DFT (r2SCAN) predicts that Mg<sub>2</sub>NiRh (Fm-3m, no. 225) has an average volume of magnesium atoms by Bader partitioning of 5.2 Å³, an average volume of nickel atoms by Bader partitioning of 19.6 Å³ and an average volume of rhodium atoms by Bader partitioning of 26.8 Å³. DFT (r2SCAN) predicts that Nb<sub>2</sub>ZnIn (P4/mmm, no. 123) has an average volume of niobium atoms by Bader partitioning of 17.2 Å³, an average volume of zinc atoms by Bader partitioning of 16.2 Å³ and an average volume of indium atoms by Bader partitioning of 20.2 Å³. r²SCAN+U+rVV10 predicts that CuPt2F12 (P-1) has an average volume of copper atoms by Bader partitioning of 8.4 Å³, an average volume of platinum atoms by Bader partitioning of 11.2 Å³ and an average volume of fluorine atoms by Bader partitioning of 12.7 Å³. r²SCAN+rVV10 predicts that Sr<sub>4</sub>AsPCl<sub>2</sub> (P2/m, no. 10) has an average volume of strontium atoms by Bader partitioning of 20.5 Å³, an average volume of arsenic atoms by Bader partitioning of 44.2 Å³, an average volume of phosphorus atoms by Bader partitioning of 42.2 Å³ and an average volume of chlorine atoms by Bader partitioning of 36.0 Å³. r²SCAN+rVV10 predicts that La<sub>4</sub>SbTeSe<sub>2</sub> (Imma, no. 74) has an average volume of lanthanum atoms by Bader partitioning of 24.1 Å³, an average volume of antimony atoms by Bader partitioning of 42.9 Å³, an average volume of tellurium atoms by Bader partitioning of 41.8 Å³ and an average volume of selenium atoms by Bader partitioning of 33.8 Å³. DFT (r2SCAN) gives Ba2CaWN4 (Fddd) an average volume of barium atoms by Bader partitioning of 25.3 Å³, an average volume of calcium atoms by Bader partitioning of 12.3 Å³, an average volume of tungsten atoms by Bader partitioning of 12.2 Å³ and an average volume of nitrogen atoms by Bader partitioning of 17.7 Å³. DFT (r2SCAN) gives Pu<sub>3</sub>PtIn<sub>3</sub>Ge<sub>2</sub> (P-62m, no. 189) an average volume of plutonium atoms by Bader partitioning of 22.8 Å³, an average volume of platinum atoms by Bader partitioning of 25.1 Å³, an average volume of indium atoms by Bader partitioning of 21.1 Å³ and an average volume of germanium atoms by Bader partitioning of 25.1 Å³. DFT (r2SCAN) predicts that Sc2V2Ge2N (I4/mmm) has an average volume of scandium atoms by Bader partitioning of 11.4 Å³, an average volume of vanadium atoms by Bader partitioning of 10.5 Å³, an average volume of germanium atoms by Bader partitioning of 27.9 Å³ and an average volume of nitrogen atoms by Bader partitioning of 10.6 Å³. DFT (r2SCAN) gives Ti<sub>4</sub>V<sub>2</sub>Si<sub>3</sub>C<sub>3</sub> (C2/c, no. 15) an average volume of titanium atoms by Bader partitioning of 9.0 Å³, an average volume of vanadium atoms by Bader partitioning of 9.0 Å³, an average volume of silicon atoms by Bader partitioning of 19.1 Å³ and an average volume of carbon atoms by Bader partitioning of 11.8 Å³. r²SCAN+rVV10 gives CsCu2TaSe4 (Ama2) an average volume of cesium atoms by Bader partitioning of 37.7 Å³, an average volume of copper atoms by Bader partitioning of 14.7 Å³, an average volume of tantalum atoms by Bader partitioning of 15.0 Å³ and an average volume of selenium atoms by Bader partitioning of 33.7 Å³.